First-principles data

compound  space group  system  functional  remark  result
F-43m CdS(110) on Pbcn Rh2S3(100)  -  -  r2SCAN+rVV10  -  W_sep 0.859 J m⁻²; shortest interatomic distance across the interface 2.47 Å; interface dipole potential step ΔV 0.213 eV
InGaAs (In fraction 0.875)/In0.8125Ga0.1875As0.75Sb0.25 interface, coherently strained to (001)-oriented GaSb  -  -  HSE06 with spin–orbit coupling  -  conduction band offset ΔE_c (positive if lower in the first layer) 0.088 eV; valence band offset ΔE_v (positive if lower in the second layer) -0.154 eV; theoretical bandgap of the first layer 0.218 eV; theoretical bandgap of the second layer 0.153 eV
monoclinic Y4Ta2Ge3C3  C2/c  -  r2SCAN  -  number of 4d electrons per yttrium atom in filled states 2.0; number of 5d electrons per tantalum atom in filled states 3.7; number of 4s electrons per germanium atom in filled states 1.4; occupied Ge 4s band center relative to the Fermi level -8.77 eV; number of 4p electrons per germanium atom in filled states 2.9; occupied Ge 4p band center relative to the Fermi level -2.99 eV
(131) orthorhombic Ti3Rh2Pt surface  Cmmm  top layer Ti3Rh2Pt, then Ti3Rh2Pt  r2SCAN  -  vacuum work function 4.2 eV
rhombohedral Ag3SeF  R3  -  r2SCAN  -  CBM effective mass 0.49 m₀
rhombohedral Cs2LiCr3F12  R-3m  -  r2SCAN+U  -  B_0 50 GPa
Zn3BeTe4  I-42m  holes  HSE06 with spin–orbit coupling  -  thermoelectric power at 300 K and a carrier density of 1e+18 cm⁻³ 448 μV/K; thermoelectric power at 300 K and a carrier density of 1e+19 cm⁻³ 256 μV/K; thermoelectric power at 300 K and a carrier density of 1e+20 cm⁻³ 97 μV/K; thermoelectric power at 300 K and a carrier density of 1e+21 cm⁻³ 28 μV/K
monoclinic Sc4SbTe4  C2/m  ε_[001] = -2%, uniaxial  r2SCAN+D3(BJ)-ATM  -  DOS near E_F (about ±0.2 eV) 0.331 states/eV per atom; ΔE vs. the undeformed cell 2.313 meV atom⁻¹; uniaxial stress (+ tensile, − compressive) -1.372 GPa
orthorhombic In2Te2S  Imm2  -  r2SCAN+rVV10  -  G 14.1 GPa; modulus of elasticity 35.5 GPa; transverse contraction ratio 0.26; ρ 5.25 g/cc; bulk modulus (K) 23.1 GPa; universal anisotropy index A^U 1.8
Gd2Cl3  C2/m  -  r2SCAN+rVV10  -  average phonon wavenumber 148 cm⁻¹; Debye characteristic temperature from the first moment of the phonon spectrum 285 K; largest phonon DOS gap 15 cm⁻¹; vibrational energy at 0 K 27.6 meV atom⁻¹; specific heat capacity at constant volume c_V (T = 298 K) 0.282 J/(g K)
tetragonal WO3(001) covered by CrB-type NiB(110)  -  -  r2SCAN+rVV10  -  shortest interatomic distance across the interface 1.40 Å; interface dipole potential step ΔV -1.58 eV
tetragonal Ti2Pd9Al  P4/mmm  -  r2SCAN  -  spectral reflectance R(λ) at 450 nm 61 %; spectral reflectance R(λ) at 550 nm 66 %; spectral reflectance R(λ) at 633 nm 67 %; spectral reflectance R(λ) at 650 nm 66 %
rhombohedral Ba2Mg(BO3)2  R-3m  Li-on-Mg substitution  r2SCAN with HSE06 band edges  further charges may be stable  emission linewidth at 300 K for electron capture by the 0 charge state 0.76 eV
triclinic C17H12Cl2FeO  P-1  -  r2SCAN+rVV10  -  CBM effective mass 26.00 m₀
tetragonal Mo5Cr4  I4/mmm  -  r2SCAN  -  largest on-site spin moment (sphere-integrated) 2.20 Bohr magnetons; energy by which the best altermagnetic configuration is favored over the best non-altermagnetic one -117 meV per magnetic atom
CoCuAl4  R-3m  -  revTPSS  -  formation energy per atom -0.2 eV atom⁻¹